Formula & Space group & Functional & Result \\
\hline
C16H12FeN8 & C2/c & r²SCAN+rVV10 & elastic stiffness constant C44 6.7 GPa; elastic stiffness constant C55 11.3 GPa; elastic stiffness constant C66 4.4 GPa; elastic stiffness constant C15 7.6 GPa; elastic stiffness constant C25 1.4 GPa; elastic stiffness constant C35 10.3 GPa \\
ZnNbZr2 & P4/mmm & r2SCAN & elastic stiffness constant C11 140 GPa; elastic stiffness constant C12 123 GPa; elastic stiffness constant C13 88.7 GPa; elastic stiffness constant C33 127 GPa; elastic stiffness constant C44 56.4 GPa; elastic stiffness constant C66 50.9 GPa \\
Y6As3P2S & C2/m & r2SCAN & elastic stiffness constant C46 -8.7 GPa \\
Mo5W2V5 & C2/m & r2SCAN & elastic stiffness constant C11 425 GPa; elastic stiffness constant C12 161 GPa; elastic stiffness constant C13 159 GPa; elastic stiffness constant C22 360 GPa; elastic stiffness constant C23 226 GPa; elastic stiffness constant C33 358 GPa \\